First-principles data

With DFT (r2SCAN), we obtain for orthorhombic V2NiRh3 (Cmmm, orthorhombic) (remark: metallic, and in good metals electrons carry most of the heat) a bulk/shear modulus ratio of 2.04, a compressional wave velocity of 6.36 km s⁻¹, a shear sound velocity of 3.46 km s⁻¹, a vm of 3.86 km s⁻¹, a θD of 490 K and a glass limit of κ_lat of 1.3 W m-1 K-1.
With DFT (r2SCAN), we obtain for Pt5Zn6 (Immm) (remark: metallic, and in good metals electrons carry most of the heat) a bulk/shear modulus ratio of 3.86, a compressional wave velocity of 3.97 km s⁻¹, a shear sound velocity of 1.74 km s⁻¹, a vm of 1.97 km s⁻¹, a θD of 238 K and a glass limit of κ_lat of 0.69 W m-1 K-1.
With DFT (r2SCAN), we obtain for orthorhombic BaYAgS3 (Cmcm, orthorhombic) a bulk/shear modulus ratio of 1.92, a compressional wave velocity of 4.37 km s⁻¹, a shear sound velocity of 2.42 km s⁻¹, a vm of 2.70 km s⁻¹, a θD of 277 K and a glass limit of κ_lat of 0.61 W m-1 K-1.
Calculations on BaVF6 (P-1) with r2SCAN+U yield a bulk/shear modulus ratio of 2.08, a compressional wave velocity of 3.85 km s⁻¹, a shear sound velocity of 2.08 km s⁻¹, a vm of 2.32 km s⁻¹, a θD of 288 K and a glass limit of κ_lat of 0.77 W m-1 K-1.
With DFT (r2SCAN), we obtain for orthorhombic ScHf2Fe (Cmcm, orthorhombic) (remark: metallic, and in good metals electrons carry most of the heat) a bulk/shear modulus ratio of 3.02, a compressional wave velocity of 3.76 km s⁻¹, a shear sound velocity of 1.80 km s⁻¹, a vm of 2.03 km s⁻¹, a θD of 223 K and a glass limit of κ_lat of 0.56 W m-1 K-1.
Calculations on tetragonal Cu2MnInS4 (I-42m, tetragonal) with DFT (r2SCAN) (remark: metallic, and in good metals electrons carry most of the heat) yield a bulk/shear modulus ratio of 3.49, a compressional wave velocity of 4.76 km s⁻¹, a shear sound velocity of 2.17 km s⁻¹, a vm of 2.44 km s⁻¹, a θD of 267 K and a glass limit of κ_lat of 0.68 W m-1 K-1.
Calculations on tetragonal Ca4BiPO (I4mm, tetragonal) with DFT (r2SCAN) yield a bulk/shear modulus ratio of 1.38, a compressional wave velocity of 5.07 km s⁻¹, a shear sound velocity of 3.07 km s⁻¹, a vm of 3.40 km s⁻¹, a θD of 349 K and a glass limit of κ_lat of 0.74 W m-1 K-1.
With DFT (r2SCAN), we obtain for orthorhombic Mg2OSe (Pmmn, orthorhombic) a bulk/shear modulus ratio of 1.63, a compressional wave velocity of 6.44 km s⁻¹, a shear sound velocity of 3.74 km s⁻¹, a vm of 4.15 km s⁻¹, a θD of 501 K and a glass limit of κ_lat of 1.3 W m-1 K-1.
With DFT (r2SCAN), we obtain for cubic Sc12Pd6Bi (Im-3, cubic) (remark: metallic, and in good metals electrons carry most of the heat) a bulk/shear modulus ratio of 3.15, a compressional wave velocity of 4.49 km s⁻¹, a shear sound velocity of 2.12 km s⁻¹, a vm of 2.39 km s⁻¹, a θD of 256 K and a glass limit of κ_lat of 0.63 W m-1 K-1.
With DFT (r2SCAN), we obtain for cubic CoMn5S8 (F-43m, cubic) (remark: metallic, and in good metals electrons carry most of the heat) a bulk/shear modulus ratio of 3.62, a compressional wave velocity of 5.03 km s⁻¹, a shear sound velocity of 2.26 km s⁻¹, a vm of 2.55 km s⁻¹, a θD of 290 K and a glass limit of κ_lat of 0.77 W m-1 K-1.
Calculations on trigonal LaMnSbO6 (P312, trigonal) with r2SCAN+U yield a bulk/shear modulus ratio of 2.47, a compressional wave velocity of 6.35 km s⁻¹, a shear sound velocity of 3.26 km s⁻¹, a vm of 3.65 km s⁻¹, a θD of 459 K and a glass limit of κ_lat of 1.3 W m-1 K-1.
With DFT (r2SCAN), we obtain for tetragonal Ti5Fe4Zn (P4/mmm, tetragonal) (remark: metallic, and in good metals electrons carry most of the heat) a bulk/shear modulus ratio of 1.70, a compressional wave velocity of 6.38 km s⁻¹, a shear sound velocity of 3.66 km s⁻¹, a vm of 4.07 km s⁻¹, a θD of 510 K and a glass limit of κ_lat of 1.4 W m-1 K-1.
Calculations on trigonal Sr4Ga3 (P-3, trigonal) with DFT (r2SCAN) (remark: metallic, and in good metals electrons carry most of the heat) yield a bulk/shear modulus ratio of 2.08, a compressional wave velocity of 3.26 km s⁻¹, a shear sound velocity of 1.76 km s⁻¹, a vm of 1.97 km s⁻¹, a θD of 181 K and a glass limit of κ_lat of 0.36 W m-1 K-1.
Calculations on tetragonal Zr5SbAs2 (I4/mcm, tetragonal) with DFT (r2SCAN) (remark: metallic, and in good metals electrons carry most of the heat) yield a bulk/shear modulus ratio of 1.66, a compressional wave velocity of 5.67 km s⁻¹, a shear sound velocity of 3.28 km s⁻¹, a vm of 3.64 km s⁻¹, a θD of 397 K and a glass limit of κ_lat of 0.91 W m-1 K-1.
Calculations on monoclinic PtGe2 (P21/c, monoclinic) with DFT (r2SCAN) (remark: metallic, and in good metals electrons carry most of the heat) yield a bulk/shear modulus ratio of 3.44, a compressional wave velocity of 4.08 km s⁻¹, a shear sound velocity of 1.87 km s⁻¹, a vm of 2.11 km s⁻¹, a θD of 238 K and a glass limit of κ_lat of 0.63 W m-1 K-1.
With DFT (r2SCAN), we obtain for trigonal LaRhTeO6 (P-31c, trigonal) a bulk/shear modulus ratio of 2.77, a compressional wave velocity of 5.94 km s⁻¹, a shear sound velocity of 2.93 km s⁻¹, a vm of 3.29 km s⁻¹, a θD of 409 K and a glass limit of κ_lat of 1.1 W m-1 K-1.
Calculations on tetragonal LaNiZnGe2 (P4/nmm, tetragonal) with DFT (r2SCAN) (remark: metallic, and in good metals electrons carry most of the heat) yield a bulk/shear modulus ratio of 1.78, a compressional wave velocity of 4.84 km s⁻¹, a shear sound velocity of 2.74 km s⁻¹, a vm of 3.05 km s⁻¹, a θD of 345 K and a glass limit of κ_lat of 0.83 W m-1 K-1.
With DFT (r2SCAN), we obtain for triclinic Na2Cu2Si4O11 (P-1, triclinic) a bulk/shear modulus ratio of 1.84, a compressional wave velocity of 6.10 km s⁻¹, a shear sound velocity of 3.42 km s⁻¹, a vm of 3.81 km s⁻¹, a θD of 472 K and a glass limit of κ_lat of 1.3 W m-1 K-1.
With DFT (r2SCAN), we obtain for tetragonal ZrCr2Al5 (I4/mmm, tetragonal) (remark: metallic, and in good metals electrons carry most of the heat) a bulk/shear modulus ratio of 1.32, a compressional wave velocity of 7.07 km s⁻¹, a shear sound velocity of 4.34 km s⁻¹, a vm of 4.79 km s⁻¹, a θD of 568 K and a glass limit of κ_lat of 1.4 W m-1 K-1.
Calculations on monoclinic V2WO8 (Cm, monoclinic) with DFT (r2SCAN) yield a bulk/shear modulus ratio of 1.94, a compressional wave velocity of 5.79 km s⁻¹, a shear sound velocity of 3.20 km s⁻¹, a vm of 3.57 km s⁻¹, a θD of 452 K and a glass limit of κ_lat of 1.2 W m-1 K-1.
Calculations on hexagonal Hf6AgAs2 (P-62m, hexagonal) with DFT (r2SCAN) (remark: metallic, and in good metals electrons carry most of the heat) yield a bulk/shear modulus ratio of 2.07, a compressional wave velocity of 4.27 km s⁻¹, a shear sound velocity of 2.32 km s⁻¹, a vm of 2.58 km s⁻¹, a θD of 285 K and a glass limit of κ_lat of 0.68 W m-1 K-1.
Calculations on monoclinic Nb2Pd4Au3 (C2/m, monoclinic) with DFT (r2SCAN) (remark: metallic, and in good metals electrons carry most of the heat) yield a bulk/shear modulus ratio of 2.83, a compressional wave velocity of 4.62 km s⁻¹, a shear sound velocity of 2.26 km s⁻¹, a vm of 2.54 km s⁻¹, a θD of 300 K and a glass limit of κ_lat of 0.80 W m-1 K-1.
With DFT (r2SCAN), we obtain for monoclinic La2(SO4)3 (C2/c, monoclinic) a bulk/shear modulus ratio of 2.01, a compressional wave velocity of 4.89 km s⁻¹, a shear sound velocity of 2.68 km s⁻¹, a vm of 2.98 km s⁻¹, a θD of 362 K and a glass limit of κ_lat of 0.95 W m-1 K-1.
With DFT (r2SCAN), we obtain for orthorhombic WO3 (Cmcm, orthorhombic) a bulk/shear modulus ratio of 2.30, a compressional wave velocity of 6.03 km s⁻¹, a shear sound velocity of 3.16 km s⁻¹, a vm of 3.54 km s⁻¹, a θD of 437 K and a glass limit of κ_lat of 1.2 W m-1 K-1. In the lab, WO3 (phase not stated) shows a Debye temperature of 380 K (1 to 55 K, calorimetric, heat capacity).